First-principles data

[r2SCAN+U] VO2(M1): volume of the unit cell (12 atoms) = 118.2 Å³, volume per atom = 9.850 Å³
[PET-OMAD-S (machine-learned potential)] MgHgZnSe3 (Cm): volume of the unit cell = 307.3 Å³, number of atoms in the cell = 12